With r²SCAN, we obtain for HfVP [Pnma, No. 62] a ⟨ε2^inter⟩ (800–2500 nm) of 40.

Calculations on Cu₂O₃ [Cmmm, No. 65] with r²SCAN yield a ⟨ε2^inter⟩ (800–2500 nm) of 19.

With r²SCAN, we obtain for Y₃Rh₂PtIn₃ [P6̄2m, No. 189] a ⟨ε2^inter⟩ (800–2500 nm) of 39.

With r²SCAN+rVV10, we obtain for Y₅Ge₂Bi₂ [Cmce, No. 64] a ⟨ε2^inter⟩ (800–2500 nm) of 17.

Calculations on Zr₃Fe₂Co [P4/mmm, No. 123] with r²SCAN yield a ⟨ε2^inter⟩ (800–2500 nm) of 19.

Calculations on HfIr₂Pt [P4/mmm, No. 123] with r²SCAN yield a ⟨ε2^inter⟩ (800–2500 nm) of 25.

Calculations on BaAu2As2 [C2/m] with r²SCAN yield a ⟨ε2^inter⟩ (800–2500 nm) of 22.

Calculations on V₂WMn₃ [P4/mmm, No. 123] with r²SCAN yield a ⟨ε2^inter⟩ (800–2500 nm) of 34.

Calculations on NiAu₆Zn [P4/mmm, No. 123] with r²SCAN yield a ⟨ε2^inter⟩ (800–2500 nm) of 30.

With r²SCAN, we obtain for SrAu₆Al [R3̄m, No. 166] a ⟨ε2^inter⟩ (800–2500 nm) of 36.

With r²SCAN, we obtain for BaRu₄Sn₆ [I4̄2m, No. 121] a ⟨ε2^inter⟩ (800–2500 nm) of 17.

Calculations on BaSrPdSi₃ [Fmmm, No. 69] with r²SCAN yield a ⟨ε2^inter⟩ (800–2500 nm) of 20.

With r²SCAN, we obtain for Y₂Ag₃Al₅ [Ibam, No. 72] a ⟨ε2^inter⟩ (800–2500 nm) of 31.

With r²SCAN, we obtain for Co₄Be₃B [P4/mmm, No. 123] a ⟨ε2^inter⟩ (800–2500 nm) of 23.

With r²SCAN, we obtain for Y₆BiP₃S₂ [C2/m, No. 12] a ⟨ε2^inter⟩ (800–2500 nm) of 3.6.

Calculations on NbFeGe [P4/nmm, No. 129] with r²SCAN yield a ⟨ε2^inter⟩ (800–2500 nm) of 43.